* Ag2Mg(SeO3)2 (space group C2/m): DFT-r2SCAN nearest neighbours (Se–O) 1.67 Å, nearest neighbours (Mg–O) 2.09 Å, nearest neighbours (Ag–O) 2.50 Å
* Ca2BiInO6 (space group P2_1/c, #14): DFT-r2SCAN nearest neighbours (Bi–O) 2.10 Å, nearest neighbours (In–O) 2.15 Å, nearest neighbours (Ca–O) 2.33 Å
* Eu(OH)I (space group C2/m): DFT-r2SCAN nearest neighbours (O–H) 0.97 Å, nearest neighbours (Eu–O) 2.46 Å, nearest neighbours (H–I) 3.07 Å
* La4SiAsTe2 (space group P2/m): r²SCAN+rVV10 nearest neighbours (La–Si) 3.04 Å, nearest neighbours (La–As) 3.07 Å, nearest neighbours (La–Te) 3.27 Å
* BiHfTaO6 (space group P-31c, #163): DFT-r2SCAN nearest neighbours (Ta–O) 1.99 Å, nearest neighbours (Hf–O) 2.08 Å, nearest neighbours (Bi–O) 2.39 Å
* lanthanum dimolybdate (space group P1, #1): DFT-r2SCAN nearest neighbours (Mo–O) 1.75 Å, nearest neighbours (La–O) 2.37 Å
* Y2Zn3In (space group Fmmm, #69): DFT-r2SCAN nearest neighbours (Zn–Zn) 2.51 Å, nearest neighbours (Zn–In) 2.67 Å, nearest neighbours (Y–Zn) 3.09 Å, nearest neighbours (Y–In) 3.19 Å